Calculated properties

PET-OMat-S (machine-learned potential) gives BiNa2O6Sb (R3) a cell volume (hexagonal axes) of 431.4 Å³ and a number of atoms in the cell of 30.
optPBE-vdW gives Cu2Ti3 (I4/mmm) a cell volume of 150.8 Å³ and a number of atoms in the cell of 10.
DFT (PBEsol) predicts that Ni2CuSn4 (R-3m) has a cell volume (hexagonal axes, 21 atoms) of 385.7 Å³.
DFT (r2SCAN) gives FeNiBe3 (Cmcm) a cell volume (Z = 4) of 175.2 Å³ and a volume per atom of 8.760 Å³.